DFT results

Compound, Symmetry, Case, Theory, Remark, Heat of solution ΔH_sol from the pure element [eV]
Ga2Co3Ge, Cmmm, dilute solid solution of ruthenium, DFT (r2SCAN), it replaces Co; with a chemical potential of -0.14 eV for the replaced atom, -0.36